Simulation summary

Q: What does HSE06@PBE give for GaB3N4 [Imm2] (at 3 GPa)?
A: The calculated lowest direct band-gap energy E_dir is 3.517 eV.